DFT results

At the HSEsol level, ZnK4P2 (R-3m) shows a magnetic moment of 0.00 μB/formula unit.

At the DFT (r2SCAN) level, Pt3GeO8 (C2/m) shows a total magnetic moment of 0.00 μB/formula unit.